rhenium ditelluride (space group P1̄) by HSE06 → calculated least direct gap 1.20 eV
orthorhombic molybdenum digermanide, absolute temperature 300 K by r2SCAN → median free path (heat carriers) 47 nm, median speed (heat carriers) 3.4 km/s, median lifetime (heat carriers) 13 ps
Cr3CoGa2 (space group P4/mmm), double counting: fixed, bands: pbesol, kelvin: 600 by PBEsol+DMFT at 600 K with a fixed double counting → magnetic ions' share of the states at the poorer edge of the gap by DMFT, taken as 0 if there is no gap or a wide band sets it 0.00 %
Zr₃FeN (space group Cmcm), (110) slab, thickness t = 9.3 Å by HSE06 (remark: doubtful: it includes the strain energy of another functional's geometry) → surface energy 2.22 J/m2